Within GFN1-xTB (tight binding), Ti<sub>3</sub>O<sub>5</sub> (trititanium pentoxide) (C2/m, no. 12) is found to have a unit-cell volume (Z = 4) of 317.8 Å³ and a volume per atom of 9.930 Å³.